La₂NiPt₄Ga₃ (P4̄m2) / DFT-r2SCAN (remark: metallic, and in good metals electrons carry most of the heat) / longitudinal sound speed: 3.92 km/s / transverse sound speed: 1.67 km/s / mean sound speed: 1.88 km/s / Debye temperature: 210 K / minimum lattice thermal conductivity: 0.57 W/(m K)
Pt3GeO8 (P2/m), temperature: 300 / Boltzmann equation in r²SCAN / mean lattice thermal conductivity in r2SCAN at 300 K: 43.2 W/(m K) / lattice thermal conductivity in its worst direction at 300 K by the Boltzmann equation in r2SCAN: 33.36 W/(m K) / ratio of the best direction's lattice thermal conductivity to the worst's at 300 K by the Boltzmann equation in r2SCAN: 1.69 / mean width of the phonons, as a share of their frequency, at 300 K by the Boltzmann equation in r2SCAN: 0.60 % / share of the lattice thermal conductivity that is tunnelling between modes at 300 K by the Boltzmann equation in r2SCAN: 0.54 %
MnSn₂Br₆ (C2/m) / r²SCAN+U+rVV10 / theoretical least direct gap: 2.85 eV / theoretical band gap with spin-orbit coupling: 2.75 eV
LaScMg₂ (P4/mmm) / DFT-r2SCAN / mean spins with what they induce (La): 0.33 μB / mean spins with what they induce (Sc): 0.32 μB
Na₂LaTlI₆ (R3) / B1WC / theoretical widest gap near the Fermi level: 4.056 eV / theoretical gap between filled and empty levels: 4.056 eV
Bi₂ScAlO₆ (P2₁/c) / DFT-r2SCAN / mean electron effective mass: 0.66 electron masses
Ba₉Ge₃N₂ (P3̄m1) / DFT-r2SCAN / nearest neighbours (Ba–N): 2.51 Å / nearest neighbours (Ba–Ge): 3.82 Å
amorphous Al2O3 on InGaAs2(001) / r²SCAN with dielectric-dependent hybrid r²SCAN band edges (remark: a learned potential made the glass; this method failed its lab check) / hole barrier: 3.82 eV / photoemission threshold: 3.54 eV
vanadium(II) oxide (VO) (Pmmn), for T = 600 K / r²SCAN+U / frequency below which heat is carried in 100 nm grains (50%): 164 cm-1 / frequency below which heat is carried in 100 nm grains (90%): 275 cm-1
Sr₅In₆ (P6̄m2) / DFT-r2SCAN / resistivity times mean free path along worst axis: 35.9 ×10⁻¹⁶ Ω m²
Ti₃VSb₂(PO₄)₆ (R3) / r²SCAN+U / bulk over shear modulus: 1.66 / longitudinal sound speed: 6.11 km/s / transverse sound speed: 3.53 km/s / mean sound speed: 3.92 km/s / Debye temperature: 492 K / minimum lattice thermal conductivity: 1.3 W/(m K)
Sr₂CuZn₄Si₃ (P4̄m2) / DFT-r2SCAN / field gradient Vzz (Sr): -2.70 ×10²¹ V/m² / field gradient's asymmetry (Sr): 0.83 / quadrupole coupling size (Sr): 19.9 MHz / highest NQR line (Sr): 3.13 MHz / field gradient Vzz (Cu): -0.96 ×10²¹ V/m² / field gradient's asymmetry (Cu): 0.00